DFT results

* Au1 Li4 Mn1 (#65): DFT (PBEsol) (remark: not the ground state) density of states within about 0.4 eV of the Fermi level 0.614 states/eV per atom, highest zone-centre vibration of the computed cell 418.3 cm⁻¹, largest spin moment on one atom 3.938 μB
* Ag1 Ba1 Ga3 Hg1 (#194): r2SCAN-L density of states within about 0.4 eV of the Fermi level 0.351 states/eV per atom
* TaNb3As4 (P21/m), at 3 GPa: SCAN density of states within about 0.4 eV of the Fermi level 0.418 states/eV per atom
* Ge3 Si4 Sn5 (#6), In-for-Sn substitution (In_{Sn}) (site 5 of 5), sublattice concentration 1/10: r2SCAN meta-GGA density of states within about 0.4 eV of the Fermi level 0.115 states/eV per atom
* In1 Ni6 Sb1 (#123), neutral Sb on the Ni site (Sb_{Ni}) (next to 8 Ni and 4 Sb), supercell of 32 atoms: HISS (remark: doubtful: the average over energy may be far from the value at the Fermi level itself, and can even change the other way) density of states within about 0.4 eV of the Fermi level 0.343 states/eV per atom
* C2 Mn3 Zn1 (#194): HSE12 density of states within about 0.4 eV of the Fermi level 0.237 states/eV per atom, spin polarisation near the Fermi level -1.50 %, largest spin moment on one atom 3.000 μB
* AlMn (P4/mmm), +1.2% biaxial strain in the (001) plane: r2SCAN meta-GGA (remark: not the ground state) density of states within about 0.4 eV of the Fermi level 1.167 states/eV per atom, largest spin moment on one atom 2.715 μB [measured: unstrained AlMn (τ, P4/mmm): ordered moment 1.94 μB (for Mn)]
* Al5 Ru6 Sn1 (#65): mBEEF density of states within about 0.4 eV of the Fermi level 0.675 states/eV per atom
* Ce1 Co1 H1 Si1 (#129): SCAN density of states within about 0.4 eV of the Fermi level 2.404 states/eV per atom
* Ni1 Rh3 Zn4 (#123), Au-for-Ni substitution (Au_{Ni}), sublattice concentration 1/4: WC density of states within about 0.4 eV of the Fermi level 0.595 states/eV per atom
* B1 Ca1 N1 Ru1 (#129): TM density of states within about 0.4 eV of the Fermi level 0.508 states/eV per atom
* Co1 Cu2 Rh1 Ti2 (#12), superlattice, 2/2 stacking: DFT (PBEsol) density of states within about 0.4 eV of the Fermi level 0.500 states/eV per atom